- Ca3SnTe4 in #123: r2SCAN+rVV10 mass-specific isochoric heat capacity at 298 K 0.259 kJ/(kg K)
- GaVO3 in Cmcm: r2SCAN+U mass-specific isochoric heat capacity at 298 K 0.537 kJ/(kg K)
- Cu2Ga2STe3 in #5: r2SCAN+rVV10 mass-specific isochoric heat capacity at 298 K 0.277 kJ/(kg K)
- K2CO3 in P21/c: r2SCAN mass-specific isochoric heat capacity at 298 K 0.776 kJ/(kg K)
- BaMn2P2 in #139: r2SCAN mass-specific isochoric heat capacity at 298 K 0.372 kJ/(kg K)
- B2GeMnO6 in #148: r2SCAN+U mass-specific isochoric heat capacity at 298 K 0.618 kJ/(kg K)
- MgSe2Zn in #26: r2SCAN+rVV10 mass-specific isochoric heat capacity at 298 K 0.375 kJ/(kg K)
- Ag2In2S5Zn in #8: r2SCAN mass-specific isochoric heat capacity at 298 K 0.343 kJ/(kg K)
- FeMgO4Sc in #74: r2SCAN+U mass-specific isochoric heat capacity at 298 K 0.694 kJ/(kg K)
- CdAlAsSe in R3m: r2SCAN+rVV10 mass-specific isochoric heat capacity at 298 K 0.314 kJ/(kg K)
- F6K2Zr in #15: r2SCAN mass-specific isochoric heat capacity at 298 K 0.687 kJ/(kg K)
- Ga3InO6 in #8: r2SCAN mass-specific isochoric heat capacity at 298 K 0.447 kJ/(kg K)
- BeCdS2 in #115: r2SCAN mass-specific isochoric heat capacity at 298 K 0.457 kJ/(kg K)
- B2CuO6Pb2 in #14: r2SCAN mass-specific isochoric heat capacity at 298 K 0.320 kJ/(kg K)
- CaAg2GaF8 in P2/m: r2SCAN mass-specific isochoric heat capacity at 298 K 0.549 kJ/(kg K)
- Ba2InOSb in #11: r2SCAN+rVV10 mass-specific isochoric heat capacity at 298 K 0.225 kJ/(kg K)
- AgInTe3Zn in #8: r2SCAN+rVV10 mass-specific isochoric heat capacity at 298 K 0.217 kJ/(kg K)
- CsMgF3 in Pm-3m: r2SCAN mass-specific isochoric heat capacity at 298 K 0.522 kJ/(kg K)
- YScO2S in P4mm: r2SCAN mass-specific isochoric heat capacity at 298 K 0.511 kJ/(kg K)
- Ba2Cl2NiO10Te4 in #2: r2SCAN+U mass-specific isochoric heat capacity at 298 K 0.361 kJ/(kg K)
- olivine-type Ca2GeS4: r2SCAN+rVV10 mass-specific isochoric heat capacity at 298 K 0.559 kJ/(kg K)
- Ba2GeSe4 in Ama2: r2SCAN+rVV10 mass-specific isochoric heat capacity at 298 K 0.253 kJ/(kg K)
- CrLiO8W2 in #15: r2SCAN+U mass-specific isochoric heat capacity at 298 K 0.388 kJ/(kg K)
- hexagonal Al2BaO4 in #173: r2SCAN mass-specific isochoric heat capacity at 298 K 0.483 kJ/(kg K)